Simulation summary

[r2SCAN+U] YBiFe₆(BO₃)₈ (P2): calculated band gap with spin-orbit coupling = 2.50 eV
[r2SCAN] VRuIrZn (F4̄3m): calculated band gap with spin-orbit coupling = 0.00 eV
[HSE06] Li₄Sc₃AlSe₈ (R3̄m): calculated band gap with spin-orbit coupling = 1.46 eV
[HSE06] ordered Ba₀.₈Ca₀.₂ZrO₃ (P4/mmm): calculated band gap with spin-orbit coupling = 4.63 eV
[r2SCAN] Ti₃Ni₂Au (P3̄m1): calculated band gap with spin-orbit coupling = 0.00 eV
[r2SCAN] Y6Ge2TeS3 (C2/m): calculated band gap with spin-orbit coupling = 0.00 eV
[r2SCAN] Y5Ir2Pd (I4/mcm): calculated band gap with spin-orbit coupling = 0.00 eV
[r2SCAN] CrCoIr6 (P4/mmm): calculated band gap with spin-orbit coupling = 0.00 eV